{"formula": "amorphous Mg0.48Si0.36Sr0.16O0.989N0.247", "xc": "DFT-HSE06", "remark": "a learned potential made the glass", "computed electronic band gap taking tail states into account [eV]": 4.099}
{"formula": "amorphous Si0.87Ti0.08Ta0.05OxNy (N/(N+O) = 0.06)", "xc": "DFT-HSE06", "remark": "a learned potential made the glass", "computed electronic band gap taking tail states into account [eV]": 3.527}